Computed values

compound; case; method; remark; dissociative adsorption barrier of gas-phase H₂O (r2SCAN) [eV]
δ′-dititanium nitride; (100) surface plane; the study of a molecule's splitting in DFT (r2SCAN, on a path from the gas that only a learned potential relaxed); on (100); 0.00